When cubic Mg2HfZrO6 (Fm-3m) is calculated with DFT-PBEsol, the unit cell volume is 533.2 Å³ and the number of atoms in the cell is 40.
When CSi7 (R3m) is calculated with PET-OMAD-S (machine-learned potential), the unit cell volume (hexagonal axes, 24 atoms) is 418.7 Å³ and the volume per atom is 17.45 Å³.
When tetragonal AuZnAl4 (I41/amd) is calculated with r2SCAN+rVV10, the unit cell volume (Z = 4) is 419.4 Å³.
We ran vdW-DF2 on trigonal Pb2GeBr6 (P-31m) and found that its unit cell volume (Z = 1) is 336.8 Å³ and its volume per atom is 37.42 Å³.